According to evGW@r²SCAN, mercury monobromide [I4/mmm] (same cell size and shape as HgCl) has a calculated direct gap Eg,dir of 4.281 eV.
According to HSE06 hybrid DFT, Ba2Cu2HfS5 [C2/m] has a calculated direct gap Eg,dir of 1.332 eV and a mh* (harmonic average over directions) of 0.548 m0.
At the PBE0 level, Ag2CdSiTe4 [I-42m] shows a calculated direct gap Eg,dir of 1.665 eV.
According to HSE12, the (11-20) surface of CaHgO2 [R-3m] (7.1 Å film) has a calculated direct gap Eg,dir of 4.561 eV.